Simulation summary

- Li2GeCl4 [I4/mmm], on the lattice of Li2GeBr4: HSE06 m_e* 0.30 mₑ
- Rh2Ge on SiGe(001): r2SCAN interfacial energy σ -0.14 J/m^2
- CuIn2PS2 [I-4m2], p-type transport: HSE06+SOC Seebeck coefficient at 300 K and a carrier concentration of 1e+18 cm⁻³ 517 uV/K, Seebeck coefficient at 300 K and a carrier concentration of 1e+19 cm⁻³ 326 uV/K, Seebeck coefficient at 300 K and a carrier concentration of 1e+20 cm⁻³ 173 uV/K, Seebeck coefficient at 300 K and a carrier concentration of 1e+21 cm⁻³ 64 uV/K
- BiITe on MoTe2: HSE06 with r²SCAN's spin-orbit shift calculated E_g(bottom layer) 1.37 eV, calculated E_g(top layer) 1.17 eV